DFT results

PBEsol gives PbAl2SrO6 [P4/mmm] a cell volume of 108.6 Å³ and a number of formula units Z of 1. r²SCAN predicts that AlGa2Ir2 [I4/mmm] has a unit cell volume of 140.8 Å³ and a number of formula units Z of 2. SevenNet-l3i5 (machine-learned potential) predicts that AgLaSb2 [P4/nmm] has a unit cell volume of 215.5 Å³, a number of atoms in the cell of 8 and a volume per atom of 26.93 Å³. r²SCAN predicts that Al3Au2Si5 [P-3m1] has a unit cell volume of 1559 Å³ and a number of atoms in the cell of 80. PET-MAD-S 1.6 (machine-learned potential) predicts that ordered In0.5Al0.5Si [P4/mmm] has a cell volume (4 atoms) of 73.60 Å³ and a volume per atom of 18.40 Å³. SevenNet-0 (machine-learned potential) gives Sn3In3ZrSr [P4mm] a conventional cell volume of 211.8 Å³ and a number of formula units Z of 1. PBEsol gives TaZrSi [P4/nmm] a cell volume V (Z = 2) of 106.6 Å³. PET-OMat-S+D3(BJ) (machine-learned potential) gives LuCuSSe [C2/m] a volume of the conventional unit cell (16 atoms) of 322.7 Å³ and a volume per atom of 20.17 Å³. PBEsol gives Ni2Ta2GeSi [Pmc21] a unit-cell volume of 161.8 Å³, a number of formula units Z of 2 and a volume per atom of 13.48 Å³. r2SCAN+rVV10 predicts that Na3B3O4(OH)4 [Cc] has a unit cell volume of 662.4 Å³ and a number of atoms in the cell of 72. PET-OMat-S (machine-learned potential) gives Zn3Sb2 [P42/nmc] a unit-cell volume (Z = 8) of 1034 Å³ and a volume per atom of 25.84 Å³. HSE06 predicts that AgF2 [P21/c] has a unit cell volume of 94.09 Å³, a number of formula units Z of 2 and a volume per atom of 15.68 Å³. SevenNet-l3i5 (machine-learned potential) gives ordered Mg0.5Cd0.5F2 [Cmmm] a unit cell volume of 163.8 Å³, a number of atoms in the cell of 12 and a volume per atom of 13.65 Å³. LDA predicts that Zn2MgS3 [P3m1] has a volume of the unit cell of 117.5 Å³, a number of atoms in the cell of 6 and a volume per atom of 19.58 Å³. HSE06 gives LaHfTaO6 [Cm] a unit-cell volume of 230.4 Å³ and a number of formula units Z of 2. HSE06 gives LaCsOTe [R3m] a unit cell volume (hexagonal axes, Z = 3) of 362.4 Å³. SevenNet-0 (machine-learned potential) predicts that L10 FeNi [P4/mmm] has a cell volume V of 22.60 Å³ and a number of atoms in the cell of 2. PBEsol gives Mg3BeS2Se2 [R3m] a conventional cell volume (hexagonal axes) of 528.6 Å³, a number of atoms in the cell of 24 and a volume per atom of 22.02 Å³. LDA gives RbKCu2H4 [F-43m] a unit-cell volume (32 atoms) of 423.1 Å³. LAK predicts that InGa3N2As2 [P3m1] has a conventional cell volume of 148.9 Å³ and a number of formula units Z of 1. r²SCAN predicts that Sn4Ag4Ni [P-6m2] has a unit-cell volume of 188.6 Å³ and a number of formula units Z of 1. r2SCAN+rVV10 predicts that HgCu2SiTe3S [Cm] has a volume of the unit cell (Z = 2) of 404.3 Å³. PBEsol gives IrV2ZrSi4 [Pm] a volume of the conventional unit cell (Z = 1) of 114.1 Å³. HSE06 predicts that B1 InAs has a volume of the unit cell of 183.0 Å³, a number of formula units Z of 4 and a volume per atom of 22.87 Å³. PBEsol gives Ti5V3 [P4/mmm] a unit cell volume (8 atoms) of 121.1 Å³. r²SCAN predicts that InScLa2O6 [P4/mmm] has a conventional cell volume of 137.7 Å³, a number of atoms in the cell of 10 and a volume per atom of 13.77 Å³. SOGGA gives TiCo3CuAl [Amm2] a unit cell volume of 139.0 Å³, a number of atoms in the cell of 12 and a volume per atom of 11.59 Å³. r²SCAN gives GaZr4AsN2 [P-6m2] a unit cell volume (8 atoms) of 128.2 Å³. HSE06 gives Ag3SbO4 [P4122] a conventional cell volume (Z = 4) of 452.2 Å³. r²SCAN gives YAu2Sn [Fm-3m] a cell volume (16 atoms) of 342.9 Å³. r²SCAN predicts that Sn7HfBa8O24 [I4/mmm] has a unit cell volume (80 atoms) of 1133 Å³. MACE-MPA-0 (machine-learned potential) predicts that Ni2TeO6 [P42/mnm] has a conventional cell volume of 194.4 Å³, a number of atoms in the cell of 18 and a volume per atom of 10.80 Å³.